Computed values

compound, space group, case, functional, me* [m0]
thiourea (CH4N2S) phase VI, Pnma, at 1 GPa, HSE06+D3, 1.76
Pr2Fe2O3Se2, I4/mmm, -, DFT-r2SCAN, 30.00